{"compound": "ZrVC2", "space_group": "R-3m, rhombohedral", "method": "GGA-PBEsol", "conventional cell volume (hexagonal axes, Z = 3) [Å³]": 127.8, "volume per atom [Å³]": 10.65}
{"compound": "Ga7NAs6", "space_group": "R3", "method": "GFN1-xTB (tight binding)", "unit cell volume (hexagonal axes, Z = 3) [Å³]": 925.6}
{"compound": "V5Cr", "space_group": "P63/mmc, hexagonal", "method": "GGA-PBEsol", "cell volume V [Å³]": 156.5, "number of atoms in the cell": 12}
{"compound": "Ba3AlO", "space_group": "Pm-3m", "method": "HSE06", "volume of the conventional unit cell [Å³]": 163.8, "number of formula units Z": 1, "volume per atom [Å³]": 32.77}
{"compound": "Cu5Si2S", "space_group": "P42/m, tetragonal", "method": "r²SCAN", "volume of the unit cell [Å³]": 441.9, "number of atoms in the cell": 32}
{"compound": "Ba2MgCd", "space_group": "P4/mmm, tetragonal", "method": "PET-OMat-S (machine-learned potential)", "unit cell volume [Å³]": 161.5, "number of formula units Z": 1}
{"compound": "BNSO5F2", "space_group": "P1, triclinic", "method": "rev-vdW-DF2", "volume of the conventional unit cell [Å³]": 127.6, "number of formula units Z": 1}
{"compound": "In2Hf2O7", "space_group": "C2/m", "method": "HSE06", "unit cell volume [Å³]": 330.5, "number of formula units Z": 2}
{"compound": "Ni2InSnBi2", "space_group": "P42/mcm", "method": "PET-OMat-S (machine-learned potential)", "volume of the unit cell (Z = 2) [Å³]": 271.3}
{"compound": "CsNiCl3-type CsCdBr3", "method": "PET-OMat-S (machine-learned potential)", "volume of the unit cell (Z = 2) [Å³]": 375.7}
{"compound": "Nb4SnC2P", "space_group": "P-6m2, hexagonal", "method": "TM", "volume of the conventional unit cell (8 atoms) [Å³]": 116.3, "volume per atom [Å³]": 14.53}
{"compound": "W3OsC2", "space_group": "P-6m2, hexagonal", "method": "r²SCAN", "conventional cell volume [Å³]": 71.88, "number of atoms in the cell": 6}
{"compound": "HoGaO3", "space_group": "P63cm", "method": "r²SCANh", "cell volume [Å³]": 360.9, "number of atoms in the cell": 30, "volume per atom [Å³]": 12.03}
{"compound": "Ba2SrGa2O6", "space_group": "C2/m, monoclinic", "method": "r²SCAN", "cell volume V [Å³]": 383.1, "number of atoms in the cell": 22, "volume per atom [Å³]": 17.42}
{"compound": "Rb2Ge2O5", "space_group": "C2/c, monoclinic", "method": "r²SCAN+rVV10", "volume of the conventional unit cell [Å³]": 1261, "number of formula units Z": 8}
{"compound": "BaPd2Sn", "space_group": "Pnma", "method": "r²SCAN", "unit cell volume [Å³]": 392.3, "number of formula units Z": 4}